WAlGe (I4mm) | PET-OMat-S (machine-learned potential) (remark: without LO-TO splitting) | top optical phonon: 324 cm-1
Li$_{3}$Tl$_{2}$Br$_{5}$ (C2/m) | DFT-HSE06 | calculated least direct gap: 4.22 eV | calculated band gap with spin-orbit coupling: 3.59 eV | calculated least direct gap with spin-orbit coupling: 3.90 eV
Sc4Rh3Ir (I4/mmm), (104) surface | DFT-r2SCAN | work function: 3.4 eV
Mo$_{3}$Ag(010) (Cmmm), 8.7 Å thin film | DFT-PBEsol | work function: 4.6 eV
Na$_{3}$Nd$_{3}$ZrSe$_{8}$ (R$\bar{3}$m) | r²SCAN+rVV10 | distance to the next valence band: 0.00 eV
matlockite-type BaIF (P4/nmm) | r²SCAN+rVV10 (remark: without LO-TO splitting) | top optical phonon: 252 cm-1
Y$_{2}$TeS (R$\bar{3}$m) | DFT-PBEsol | elastic constant C13: 60.27 GPa | elastic constant C33: 130.9 GPa | elastic constant C44: 63.18 GPa | Drude plasma energy (mean over directions): 2.445 eV | Drude plasma energy (in the basal plane): 2.837 eV | resistivity times mean free path, ρλ (mean over directions): 39.26 10⁻¹⁶ Ω m²
PdNi5Te6Se2 (R3m) | MACE-MPA-0 (machine-learned potential) | bulk modulus: 76 GPa